{"compound": "CaInAlF6", "space_group": "P312", "method": "r²SCAN", "ordinary index of refraction n_o (E ⊥ c)": 1.524, "n_c": 1.513}
{"compound": "BiB2O4F", "space_group": "P32", "method": "r²SCAN", "ordinary index of refraction n_o (E ⊥ c)": 1.893, "n_c": 1.924}
{"compound": "Fe2P-type BaI2", "method": "r²SCAN", "ordinary index of refraction n_o (E ⊥ c)": 2.046, "n_c": 2.014}
{"compound": "BaF12P2", "space_group": "P-4m2, no. 115", "method": "r²SCAN and r²SCAN+rVV10", "ordinary index of refraction n_o (E ⊥ c)": 1.356, "n_c": 1.351}
{"compound": "GaPOS3", "space_group": "P1", "method": "r²SCAN", "n for E ∥ (θ = 52° from z, φ = 171° from x)": 1.941, "n for E ∥ (θ = 71° from z, φ = 65° from x)": 2.140, "n for E ∥ (θ = 44° from z, φ = −45° from x)": 2.211}
{"compound": "AlBaHSi", "space_group": "P3m1, no. 156", "method": "r²SCAN", "ordinary index of refraction n_o (E ⊥ c)": 3.584, "n_c": 3.226}
{"compound": "BaGa2Se4", "space_group": "I422, no. 97", "method": "r²SCAN and r²SCAN+rVV10", "ordinary index of refraction n_o (E ⊥ c)": 2.265, "n_c": 2.534}
{"compound": "Br4K2Zn", "space_group": "P2_1, no. 4", "method": "r²SCAN and r²SCAN+rVV10", "n for E ∥ (θ = 28° from z, φ = 180° from x)": 1.671, "n for E ∥ (θ = 62° from z, φ = 0° from x)": 1.673, "index of refraction for b-polarized light": 1.679}